First-principles data

| crystal | space group | functional | result |
|---|---|---|---|
| Fe5 Ni6 Pd1 | #65 | EAM (force field) | unit-cell volume (24 atoms) 278.8 Å³; volume per atom 11.62 Å³ |
| Bi2 I2 La2 Mg1 | #166 | r²SCAN+rVV10 | volume of the unit cell (hexagonal axes) 779.9 Å³; number of atoms in the cell 21 |
| Ba5 Ge3 H1 | #140 | PBE+D3(BJ) | cell volume (Z = 4) 1213 Å³; volume per atom 33.70 Å³ |
| O2 Zr1 | #137 | vdW-DF-cx | conventional cell volume (Z = 2) 67.32 Å³ |
| Hf2Zr2Pt3Au | P1 | r²SCAN | unit cell volume (Z = 2) 306.0 Å³ |
| C1 Si1 Ti2 | #26 | PET-OMAD-S (machine-learned potential) | volume of the conventional unit cell 93.15 Å³; number of formula units Z 2 |
| GeSi3 | R-3m | r²SCAN+rVV10 | cell volume V (hexagonal axes) 494.9 Å³; number of atoms in the cell 24 |
| Nb1 S4 W1 | #65 | GGA-PBE | unit-cell volume (12 atoms) 234.0 Å³ |
| Sr2TiHfO6 | I4/m | GGA-PBEsol | volume of the unit cell 252.4 Å³; number of formula units Z 2 |
| Cu2 Se2 Sr1 | #139 | PBEsol+D3 | unit-cell volume 192.0 Å³; number of atoms in the cell 10; volume per atom 19.20 Å³ |
| Al4 Cu1 Ti5 | #123 | PET-OMat-S (machine-learned potential) | cell volume 158.4 Å³; number of atoms in the cell 10; volume per atom 15.84 Å³ |
| hexagonal perovskite Ba5Ta4O15 | - | GGA-PBEsol | unit cell volume 338.4 Å³; number of formula units Z 1 |
| Cu6 Ni5 | #12 | r²SCAN | volume of the unit cell 240.7 Å³; number of atoms in the cell 22; volume per atom 10.94 Å³ |
| As1 Hf4 P1 Si2 Te4 | #121 | vdW-DF2 | unit cell volume 616.1 Å³; number of formula units Z 2 |
| MgCdZnTe3 | Imm2 | GGA-PBEsol | conventional cell volume 380.8 Å³; number of atoms in the cell 12 |
| Ta2Nb2Mo3Pt | Pmmm | r²SCAN+D3(BJ)-ATM | volume of the unit cell (8 atoms) 132.2 Å³ |
| Ba2 La1 Li3 O7 | #47 | vdW-DF2 | volume of the conventional unit cell (13 atoms) 194.3 Å³ |
| Bi1 Pd4 Sb12 | #204 | r²SCAN | unit-cell volume (Z = 2) 868.4 Å³ |
| Ag1 Cu1 O2 | #166 | r²SCAN | unit cell volume (hexagonal axes, Z = 3) 140.4 Å³; volume per atom 11.70 Å³ |
| As3 La1 Ni3 O1 Sr1 | #129 | GGA-PBEsol | volume of the conventional unit cell (Z = 2) 306.7 Å³ |
| In4 V1 | #229 | GGA-PBEsol | unit cell volume 244.0 Å³; number of formula units Z 2; volume per atom 24.40 Å³ |
| Al6 Ni1 Ru1 | #187 | DFT-LDA | cell volume (Z = 1) 115.2 Å³ |
| Br7 Cl4 Cu4 Rb4 | #123 | r²SCAN+rVV10 | unit cell volume 500.1 Å³; number of atoms in the cell 19 |
| Be1 Li1 P1 | #194 | r²SCAN | unit cell volume 84.23 Å³; number of formula units Z 2 |